DFT results

triclinic Ag$_2$CuAsO$_4$ (P1, #1), Sr replacing Ag, site 1a at 0.17 0.75 0.53, in the growth that favours it most
functional: r²SCAN with HSE06 band edges
formation energy with the Fermi level at midgap: 1.86 eV

pyrite-type MgSe2 (Pa-3), S on Se's site, in the growth that favours it most
functional: r²SCAN with HSE06 band edges
formation energy with the Fermi level at midgap: 0.30 eV

wurtsalt ZnZrN2 (P3m1), N vacancy, site 1c at 2/3 1/3 0.19, in equilibrium with the phases into which the crystal would decompose
functional: r²SCAN with HSE06 band edges
remark: further charges may be stable
formation energy with the Fermi level at midgap: 1.80 eV

triclinic Ca$_4$P$_6$O$_{19}$ (P-1, #2), Y replacing Ca, site 2i at 0.1 0.65 0.33, in the growth that favours it most
functional: r²SCAN with HSE06 band edges
formation energy with the Fermi level at midgap: 0.49 eV

orthorhombic Ag$_2$Zr(SeO$_3$)$_2$F$_2$ (Cmce, #64), vacant F site, site 8f at 0 0.15 0.39, in equilibrium with the phases into which the crystal would decompose
functional: r²SCAN with HSE06 band edges
formation energy with the Fermi level at midgap: 1.33 eV

tetragonal Mg$_2$CdZnSe$_4$ (I-42m, #121), Al replacing Zn, in the growth that favours it most
functional: r²SCAN+rVV10 with HSE06 band edges
formation energy with the Fermi level at midgap: -0.48 eV

tetragonal Ca$_2$Mg$_2$GeSi (P4mm, #99), Ge-on-Si antisite defect, in the growth that favours it most
functional: r²SCAN with HSE06 band edges
formation energy with the Fermi level at midgap: 0.09 eV

wurtzite InN (P63mc), C on N's site, in equilibrium with the phases into which the crystal would decompose
functional: r²SCAN with HSE06 band edges
remark: further charges may be stable
formation energy with the Fermi level at midgap: 3.17 eV